Simulation summary

ThO(CO₃) (thorium oxycarbonate) (space group P6̄m2, hexagonal) by r2SCAN+rVV10 -> unit-cell volume (6 atoms) 98.16 Å³